DFT results

According to PBE, γ-titanium aluminide (space group P4/mmm, tetragonal) has a conventional cell volume (2 atoms) of 32.45 Å³ and a volume per atom of 16.23 Å³.
According to HSE06, CsTaO3 (caesium tantalate) (space group R-3, rhombohedral) has a conventional cell volume (hexagonal axes, 30 atoms) of 566.7 Å³.
According to rVV10, TaWRu4Pt2 (space group C2/m) has a conventional cell volume of 244.8 Å³, a number of formula units Z of 2 and a volume per atom of 15.30 Å³.
At the r2SCAN level, PdCuAl3 (space group P3m1, trigonal) shows a conventional cell volume (5 atoms) of 76.45 Å³.
According to BEEF-vdW, SrZrAs2O8 (space group C2/m) has a conventional cell volume of 379.2 Å³ and a number of atoms in the cell of 24.
At the rev-vdW-DF2 level, As2Se2S (space group C2/m, monoclinic) shows a conventional cell volume of 460.0 Å³ and a number of formula units Z of 4.
At the PBEsol level, thiospinel nickel cobalt sulfide shows a conventional cell volume (56 atoms) of 777.7 Å³.
At the PBEsol level, K2Li4BiAs (space group Pmm2, orthorhombic) shows a conventional cell volume of 204.9 Å³ and a number of atoms in the cell of 8.
According to r2SCAN, LaNi4Zn (space group P-6m2, hexagonal) has a conventional cell volume (Z = 1) of 87.24 Å³.
According to PBEsol, Cs2K2OBr2 (space group I4/mmm) has a conventional cell volume (Z = 2) of 482.2 Å³.
At the r²SCAN+rVV10 level, LiOH·2H2O (space group I4cm, tetragonal) shows a conventional cell volume (36 atoms) of 255.6 Å³.
According to r2SCAN, AlSbO4 (aluminum antimonate) (space group Pnc2, orthorhombic) has a conventional cell volume (12 atoms) of 120.8 Å³ and a volume per atom of 10.06 Å³.